First-principles data

Crystal & Symmetry & Theory & Remark & Net magnetic moment [μB per formula unit] \\
\hline
ZrBi & P63/mmc & r2SCAN+rVV10 & - & 0.00 \\
TiMn$_3$ & Cm & r²SCAN & - & 0.00 \\
Li$_2$NiCl$_4$ & Cmmm & r2SCAN+U & - & 0.00 \\
MgPt3 & R-3m & r²SCAN & - & 0.00 \\
manganese monoboride & Cmcm & PBEsol+SOC & - & 1.65 \\
Na2PuGeS4 & P2/m & r²SCAN & - & 0.00 \\
BaFe$_2$S$_3$ & Pmc2$_1$ & r²SCAN & - & 0.00 \\
CaCuO$_2$ & P4/mmm & r²SCAN & - & 0.00 \\
Cs4AgCl3 & P4/mmm & r2SCAN+rVV10 & - & 0.00 \\
AuIr$_5$S$_8$ & F$\bar{4}$3m & r²SCAN & - & 2.00 \\
manganese distannide & I4/mmm & PBEsol+SOC & not the ground state & 3.34 \\
U$_7$Si$_2$P & I4mm & r²SCAN & the magnetic order is undecided & 0.00 \\
Tl$_2$CeU$_2$Se$_6$ & C2/m & r2SCAN+rVV10 & - & 6.00 \\
VW$_2$MnB$_4$ & Pmm2 & r²SCAN & - & 2.68 \\
Mn$_4$Ta$_2$O$_9$ & P$\bar{3}$c1 & r2SCAN+U & - & 0.00 \\
Mg$_3$InSb$_3$ & C222$_1$ & r²SCAN & - & 0.00 \\